Calculated properties

Task: estimate the PBEsol result for Cl substituting for S (site 2 of 4) in TaMoS2Te2 (P3m1) (1 in 12).
Answer: density of states within about 0.4 eV of the Fermi level 0.643 states/eV per atom, net spin moment of the cell 0.000 μB and largest spin moment on one atom 0.000 μB

Q: What does r²SCAN give for Mo_Nb in orthorhombic Hf₂N₄NbZr (Pmm2) (1 in every 4 substituted)?
A: The density of states within about 0.4 eV of the Fermi level is 0.324 states/eV per atom.